The point defect O(i)^{×} in Pd6ScSb in P4/mmm (32-atom supercell, elemental reference states) was studied in N12 (remark: doubtful: it includes the strain energy of another functional's geometry), where its formation energy E_f equals 0.09 eV.
CoTl6Cl8 in R-3m was studied in HSE, where its theoretical direct band gap equals 3.17 eV and its theoretical electronic band gap E_g with SOC included equals 3.07 eV.
Within r²SCAN+D3(BJ), GaInSSe in R3m ((0001) plane strained biaxially by -1%) is found to have a cell parameter a of 3.750 Å, a lattice parameter c of 24.48 Å, a ρ_calc of 4.939 g/cm^3, an average nearest-neighbor distance ⟨d_NN⟩ of 2.484 Å, a smallest first-neighbour distance of selenium of 2.586 Å and a longest Se bond length in the first coordination shell of 2.586 Å.
SrCaSi in Pnma was studied in r²SCAN, where its Ca–Si nearest-neighbor distance equals 3.04 Å and its Sr–Si nearest-neighbor distance equals 3.27 Å.